Calculated properties

Fe2VAl (space group Fm-3m)
functional: hybrid DFT (HSE06)
calculated E_g^dir: 1.37 eV

CsInSe (space group C2/m)
functional: DFT (r2SCAN)
remark: without LO-TO splitting
highest-frequency Γ mode without LO–TO splitting: 157 cm^-1

Sc4PSe2S (space group P2/m), Te_S, 1 out of 4
functional: DFT (r2SCAN)
N(E) within ~0.4 eV of E_F: 0.467 states/eV per atom

perovskite bismuth indate (space group Pna2_1)
functional: DFT (PBEsol)
calculated bandgap energy: 2.84 eV

Mg2IrPt intermetallic (space group P4/mmm)
functional: DFT (r2SCAN)
Ir 5d PDOS per atom integrated over occupied states: 8.6
barycentre of the filled part of the Ir 5d band referenced to the Fermi energy: -1.94 eV
Pt 5d PDOS per atom integrated over occupied states: 9.4
barycentre of the filled part of the Pt 5d band referenced to the Fermi energy: -3.15 eV

CaVO2(PO4) (space group P2_1/c)
functional: DFT (r2SCAN)
electron DOS mass m_de: 13 m0
effective density of states for electrons at T = 300 K: 1.2e+21 cm^-3
energy separation to the next conduction band: 0.00 eV
m_h*: 4.6 m0
DOS effective mass m*_DOS (holes): 4.8 m0
valence band effective density of states N_v at 300 K: 2.6e+20 cm^-3

strontium hafnium oxide (Sr2HfO4) (space group P4_2/ncm)
functional: hybrid DFT (HSE06)
calculated E_g^dir: 5.49 eV
calculated band-gap energy (incl. SOC): 5.41 eV

Cu2Ga2SeS3 (space group C2)
functional: DFT (r2SCAN)
first-neighbor distance r(Cu–S): 2.29 Å
first-neighbor distance r(Ga–S): 2.30 Å
first-neighbor distance r(Ga–Se): 2.40 Å

indium gallium aluminum nitride (InGa3Al3N7) (space group R3m), neutral Vac_Al (site 1 of 3), simulation box of 42 atoms
functional: DFT (r2SCAN)
remark: doubtful: the moment doesn't fit the electron count, so bands are partly filled on this k-mesh
total spin magnetic moment of the cell: 2.843 μ_B
largest local spin magnetic moment μ_spin: 0.610 μ_B

FeCu3Al4 intermetallic (space group P4/mmm)
functional: DFT (r2SCAN)
elastic modulus c11: 198 GPa
elastic modulus c12: 101 GPa
elastic modulus c13: 116 GPa
elastic modulus c33: 164 GPa
elastic modulus c44: 115 GPa
elastic modulus c66: 121 GPa

cadmium tetraphosphide (space group P2_1/c), at a temperature of 300 K
functional: DFT (r2SCAN)
lattice thermal conductivity: 1.2 W/(m K)
κ_lat without phonon-isotope scattering: 1.2 W/(m K)
lattice thermal conductivity at a grain size of 100 nm: 1.1 W/(m K)
thermal diffusivity α (lattice only): 0.69 mm²/s
C_V per unit volume: 1.73 MJ/(m³ K)
C_v-weighted anharmonic phonon linewidth as % of frequency: 5.5

K3MoO3(PO4) (space group C2/m)
functional: DFT (r2SCAN)
avg. Bader charge (K): 0.88 e
avg. Bader charge (Mo): 2.75 e
avg. Bader charge (P): 3.85 e
avg. Bader charge (O): -1.32 e